{"compound": "orthorhombic potassium orthonitrate", "space_group": "Pnma", "method": "r2SCAN", "gap slope with pressure [meV/GPa]": 161, "calculated gap slope with log volume [eV]": -6.64, "calculated least direct gap slope with log volume [eV]": -6.64, "hydrostatic bulk modulus [GPa]": 41.3}
{"compound": "clinopyroxene magnesium metagermanate", "space_group": "C2/c", "system": "mobile electrons", "method": "r²SCAN+SOC", "highest power factor over relaxation time (300 K) [×10¹⁰ W/(m K² s)]": 2.5, "highest power factor over relaxation time (600 K) [×10¹⁰ W/(m K² s)]": 7.0, "highest power factor over relaxation time (900 K) [×10¹⁰ W/(m K² s)]": 13}
{"compound": "orthorhombic SrCu", "space_group": "Pnma", "method": "r2SCAN", "nearest neighbours (Cu–Cu) [Å]": 2.48, "nearest neighbours (Sr–Cu) [Å]": 3.13}
{"compound": "ThMnPo3", "space_group": "Cmcm", "method": "r²SCAN+rVV10", "largest atomic moment [μB]": 4.41, "magnetisation [T]": 0.00, "lead of parallel spins over the best other order [meV per magnetic atom]": -10}